Computed values

[r²SCAN + spin-orbit coupling] NiRh4IrGa2 (P4/mmm): magnetic anisotropy constant = 1.16 MJ/m³, magnetic anisotropy energy = 0.78 meV per magnetic atom
[r²SCAN + spin-orbit coupling] MnVSb2O8 (No. 65): magnetic anisotropy constant = 0.97 MJ/m³, magnetic anisotropy energy = 0.41 meV per magnetic atom
[r²SCAN + spin-orbit coupling] Y-Fe-Co compound Y2Fe15Co2 (No. 166): magnetic anisotropy constant = -0.073 MJ/m³, magnetic anisotropy energy = -0.0069 meV per magnetic atom, spin magnetisation = 1.88 T
[r²SCAN + spin-orbit coupling] Zr2VAl (P4/mmm): magnetic anisotropy constant = 0.076 MJ/m³, magnetic anisotropy energy = 0.036 meV per magnetic atom, magnetic anisotropy field = 0.67 T, magnetic hardness parameter = 1.08, bound on the energy product = 16 kJ/m³, spin magnetisation = 0.29 T
[r²SCAN + spin-orbit coupling] C10H12Cl4MnN2 (No. 2): magnetic anisotropy constant = 0.0033 MJ/m³, magnetic anisotropy energy = 0.0075 meV per magnetic atom, spin magnetisation = 0.16 T